{"compound": "Cs₄KPb₃F₁₂", "space_group": "Im-3m", "method": "r2SCAN", "density of states at the Fermi level with spin-orbit coupling [per eV per atom]": 0.27}
{"compound": "V₂FeCoIr₂Al₂", "space_group": "P-4m2", "method": "r2SCAN", "density of states at the Fermi level with spin-orbit coupling [per eV per atom]": 0.53, "binding energy per atom relative to free atoms (SOC included) [eV atom⁻¹]": 5.42}
{"compound": "PuCu2Si2", "space_group": "I4/mmm", "method": "r2SCAN", "density of states at the Fermi level with spin-orbit coupling [per eV per atom]": 0.51}
{"compound": "Ho₅Tl₃", "space_group": "I4/mcm", "method": "r2SCAN", "density of states at the Fermi level with spin-orbit coupling [per eV per atom]": 0.49}
{"compound": "IrZn₂Ga", "space_group": "P6₃/mmc", "method": "r2SCAN", "density of states at the Fermi level with spin-orbit coupling [per eV per atom]": 0.45}
{"compound": "Ag₄Au₄In₃", "space_group": "Immm", "method": "r2SCAN", "density of states at the Fermi level with spin-orbit coupling [per eV per atom]": 0.30}
{"compound": "V₂W₅", "space_group": "C2/m", "method": "r2SCAN", "density of states at the Fermi level with spin-orbit coupling [per eV per atom]": 0.41, "binding energy per atom relative to free atoms (SOC included) [eV atom⁻¹]": 6.83}
{"compound": "Sr4Pt2Al3", "space_group": "C2/m", "method": "r2SCAN", "density of states at the Fermi level with spin-orbit coupling [per eV per atom]": 0.41}
{"compound": "Sc₂PtCu", "space_group": "Fm-3m", "method": "r2SCAN", "density of states at the Fermi level with spin-orbit coupling [per eV per atom]": 0.58, "binding energy per atom relative to free atoms (SOC included) [eV atom⁻¹]": 5.10}
{"compound": "LaSb₂", "space_group": "P2₁/c", "method": "r2SCAN+rVV10", "density of states at the Fermi level with spin-orbit coupling [per eV per atom]": 0.03}
{"compound": "Sc₆Ni₂Sn", "space_group": "Immm", "method": "r2SCAN", "density of states at the Fermi level with spin-orbit coupling [per eV per atom]": 0.52}
{"compound": "Y2Ni4InSn3", "space_group": "P-4m2", "method": "r2SCAN", "density of states at the Fermi level with spin-orbit coupling [per eV per atom]": 0.60}
{"compound": "CoNi6Pt", "space_group": "P-6m2", "method": "r2SCAN", "density of states at the Fermi level with spin-orbit coupling [per eV per atom]": 1.50, "binding energy per atom relative to free atoms (SOC included) [eV atom⁻¹]": 4.64}
{"compound": "YPt₄Zn", "space_group": "F-43m", "method": "r2SCAN", "density of states at the Fermi level with spin-orbit coupling [per eV per atom]": 0.40, "binding energy per atom relative to free atoms (SOC included) [eV atom⁻¹]": 5.15}
{"compound": "FePt₂Cu", "space_group": "Pmmm", "method": "r2SCAN", "density of states at the Fermi level with spin-orbit coupling [per eV per atom]": 0.49, "binding energy per atom relative to free atoms (SOC included) [eV atom⁻¹]": 4.99}
{"compound": "V2CrPt9", "space_group": "P4/mmm", "method": "r2SCAN", "density of states at the Fermi level with spin-orbit coupling [per eV per atom]": 0.90, "binding energy per atom relative to free atoms (SOC included) [eV atom⁻¹]": 5.38}
{"compound": "BaAu₉Zn₃", "space_group": "C2/m", "method": "r2SCAN", "density of states at the Fermi level with spin-orbit coupling [per eV per atom]": 0.29}
{"compound": "TaNbWRu", "space_group": "F-43m", "method": "r2SCAN", "density of states at the Fermi level with spin-orbit coupling [per eV per atom]": 0.30, "binding energy per atom relative to free atoms (SOC included) [eV atom⁻¹]": 7.14}
{"compound": "CaY₂Au₃", "space_group": "P4/mmm", "method": "r2SCAN", "density of states at the Fermi level with spin-orbit coupling [per eV per atom]": 0.50}
{"compound": "Pt₆Zn₈Ga", "space_group": "R-3", "method": "r2SCAN", "density of states at the Fermi level with spin-orbit coupling [per eV per atom]": 0.35}
{"compound": "Pb₂SbI", "space_group": "R-3m", "method": "r2SCAN+rVV10", "density of states at the Fermi level with spin-orbit coupling [per eV per atom]": 0.04}
{"compound": "La2IrPtC", "space_group": "P4/mmm", "method": "r2SCAN", "density of states at the Fermi level with spin-orbit coupling [per eV per atom]": 0.40, "binding energy per atom relative to free atoms (SOC included) [eV atom⁻¹]": 6.12}
{"compound": "Y8GeSi3Te4", "space_group": "R-3m", "method": "r2SCAN+rVV10", "density of states at the Fermi level with spin-orbit coupling [per eV per atom]": 0.12}
{"compound": "ScHfPd₄Si₂", "space_group": "Amm2", "method": "r2SCAN", "density of states at the Fermi level with spin-orbit coupling [per eV per atom]": 0.39}